Formula; Space group; Case; Method; Remark; Result; lab value
KTiVCl6; C2/c; -; HSE06; -; "maximum absolute local magnetic moment on V (atomic-sphere integration) 2.49 μB; maximum absolute local magnetic moment on Ti (atomic-sphere integration) 0.84 μB"; -
HgZnTe2; R3m; temperature: 600, bands: hse06, carriers: holes, doping: 19; AMSET without the carriers' screening of phonons (r2SCAN's bands fitted to HSE06's, with spin-orbit coupling); -; "Seebeck coefficient calculated with AMSET at 600 K and a hole concentration of 10¹⁹ cm⁻³ 292 μV K⁻¹; maximum p-type power factor at 600 K from AMSET 11.5 μW/(cm K²); doping-optimised p-type AMSET power factor along the most favourable axis at 600 K 13.5 μW/(cm K²); thermoelectric power factor (PF) anisotropy ratio, best/worst axis, with hole doping optimized for the best axis (AMSET, T = 600 K) 1.8; p-type zT_max at 600 K for an assumed κ_lat 0.38"; -
Mg1 Zn1; Pnma, no. 62; -; r2SCAN; -; "Zn NQCC (absolute value) 11.6 MHz; highest zero-field quadrupole resonance frequency of the Zn nuclei 3.40 MHz"; -
As4 La2 Pd3 Rh1; P4̄m2, no. 115; -; r2SCAN; -; "volume-normalised absorption cross-section of a small spherical particle in water over 400–700 nm 18 μm²/μm³; volume-normalised absorption cross-section of a small spherical particle in water over 700–1350 nm 7.6 μm²/μm³"; -
Cs6 Pd1 Sb2; R3̄m, no. 166; -; r2SCAN+rVV10; -; "interband absorption edge 0.62 eV; solar-weighted absorptance of an optically thick sample 70 %; VLT (10 nm film) 54 %; spectral width of the indefinite-permittivity range 0.00 eV; average imaginary part of the interband relative permittivity (800–2500 nm) 4.0"; -
F3 K3 O3 Te1; R3, no. 146; -; HSE12s+SOC; -; calculated E_gap 5.11 eV; -
C₅H₉N₃O; P2₁/c, no. 14; -; r2SCAN+rVV10 shifted to the HSE06 gap; -; "photon energy at which the direct absorption coefficient reaches 1 μm⁻¹ 5.49 eV; calculated optical absorption onset relative to E_g 0.01 eV; photon energy at which the direct absorption coefficient reaches 10 μm⁻¹ 5.54 eV; optical absorption coefficient for vertical transitions at a wavelength of 589 nm 0.00 per μm; ideal solar cell efficiency η (thickness L = 0.5 μm, direct absorption) 0.0 %"; -
Ca2MnGaO5; Pnma; -; r2SCAN+U; -; "vibrational contribution to the free energy at 50 K 61 meV/atom; vibrational contribution to the free energy at 100 K 59 meV/atom; vibrational contribution to the free energy at 200 K 50 meV/atom; vibrational contribution to the free energy at 298 K 33 meV/atom; vibrational contribution to the free energy at 600 K -56 meV/atom; vibrational contribution to the free energy at 1000 K -231 meV/atom"; -
C6 Mn2 N6 Os1; P3̄1m, no. 162; -; r2SCAN; -; "root-mean-square displacement of Mn along one axis at 0 K 0.048 Å; root-mean-square displacement of Os along one axis at 0 K 0.031 Å; root-mean-square displacement of C along one axis at 0 K 0.060 Å; root-mean-square displacement of N along one axis at 0 K 0.069 Å"; -
Mo2 N1; R3̄m, no. 166; -; r2SCAN; without LO-TO splitting; top zone-centre optical mode 625 cm-1; -
Pm3̄m NiAl(110) grown on R3̄m LaSb₅O₁₂(101̄4); -; -; r2SCAN+rVV10; -; minimum atom–atom distance between film and substrate 1.77 Å; -
Sr₀.₆Be₀.₄O gate dielectric on GaN; -; -; r2SCAN with hybrid band edges; "a learned potential made the glass; this method failed a lab check: barrier for electrons"; band offset CBM(Sr₀.₆Be₀.₄O₁) − CBM(GaN) 1.391 eV; -
Ca6 S1 Se5; C2/m, no. 12; -; r2SCAN+rVV10; -; bulk modulus K 55 GPa; -
Fe(110) deposited on Sc₂Si₂O₇(111); -; -; r2SCAN+rVV10; -; interfacial separation 1.43 Å; -
Ba2 Ga3 Ni2; C2/m, no. 12; -; r2SCAN; -; "average QTAIM charge of Ba 1.05 e; average QTAIM charge of Ni -0.58 e; average QTAIM charge of Ga -0.31 e"; -
Se1 Zn1; -; +0.75% [110] uniaxial strain; HSE06; -; calculated lowest direct bandgap 2.391 eV; unstrained Se1 Zn1 (sphalerite, F-43m): band gap 2.58 eV (at Γ)
Ge1 Nb1 Ta1; I4mm, no. 107; in the TaNbSn lattice; HSE06; -; calculated E_gap 0.00 eV; -
NbSe₂–1L BiOCl interface; -; -; r2SCAN+rVV10; -; "ideal work of separation (unrelaxed) 0.230 J m⁻²; interfacial spacing 3.28 Å; contact work function 5.77 eV; change in vacuum level upon adsorption of the 2D material -0.0468 eV"; -
As4 Ga3 In5 Sb4; R3m, no. 160; -; PET-MAD-S 1.6 (machine-learned potential); -; "elastic tensor component C44 22.64 GPa; polycrystalline Poisson's ratio ν (Hill average) 0.283; empirical Vickers hardness estimate 3.791 GPa; longitudinal sound velocity v_l (polycrystalline) 3.874 km/s; polycrystalline transverse sound velocity 2.131 km/s; Debye characteristic temperature from elastic data 228.9 K"; -
Ba1 Ga5 Pt3; Cmcm, no. 63; -; r2SCAN; -; volume per atom 19.5 Å3/atom; -
C₆H₁₀O₆; C2, no. 5; under 4 GPa pressure; evGW0@r2SCAN; -; calculated lowest direct bandgap 8.129 eV; -
Ca1 Cu1 Se1 Te2 Y1; Cmcm, no. 63; -; r2SCAN+rVV10; -; "electric field gradient (EFG) V_zz at calcium nuclei -1.04 ×10²¹ V/m²; η of the EFG at Ca 0.71; Ca NQCC (absolute value) 1.03 MHz; highest zero-field quadrupole resonance frequency of the Ca nuclei 0.209 MHz; electric field gradient (EFG) V_zz at yttrium nuclei -0.64 ×10²¹ V/m²; η of the EFG at Y 0.94"; -
Cu2 O4 Sn1 Zn1; C2/m, no. 12; -; HSE06; -; total magnetic moment per atom 0.00 μB per atom; -
Cu1 La3 Zn1; Cmcm, no. 63; -; r2SCAN; -; crystallographic density D_x 6.49 g/cc; -
As3 Ga3 In1 N1; Pm, no. 6; +3.6% [001] uniaxial strain; HSE06; -; "strain energy 10.28 meV/atom; uniaxial stress σ (positive in tension) 4.342 GPa"; -
Cd1 Mn1 Sn1; P4/nmm, no. 129; -; PBEsol+SOC; not the ground state; "mean density of states in a window of roughly ±0.4 eV centred on E_F 0.715 states/eV per atom; maximum local spin moment 3.381 μB; highest atom-resolved orbital moment m_L in absolute value 0.014 μB"; -
Ag2 Ge1 Mg1 S4(001) surface; I4̄, no. 82; -; r2SCAN; -; surface energy 0.56 J m⁻²; -
Si1 Sr1 Zn1; P6₃/mmc, no. 194; -; PET-OMat-S (machine-learned potential); without LO-TO splitting; top zone-centre optical mode 281 cm-1; -
Ba2 Hf1 S5 Zn1; Cmc2₁, no. 36; at 600 kelvin; r2SCAN+rVV10; -; "median mean free path of heat carriers 12 nm; median group speed of heat-conducting phonon modes 2.0 km/s; median τ_ph (heat carriers) 5.6 ps"; -
CaNi6In6; Immm; -; r2SCAN; -; "3d-projected local density of states at the Fermi level per eV per calcium atom 0.41; 3d-projected local density of states at the Fermi level per eV per nickel atom 0.70; 5s-projected local density of states at the Fermi level per eV per indium atom 0.050; 5p-projected local density of states at the Fermi level per eV per indium atom 0.40"; -
Co3 Nb2 Ni1 Si6; R3m, no. 160; -; MACE-MPA-0 (machine-learned potential); -; bulk modulus K 176 GPa; -
F6 Na2 Np1; P321, no. 150; -; r2SCAN+U; -; calculated E_gap 2.47 eV; -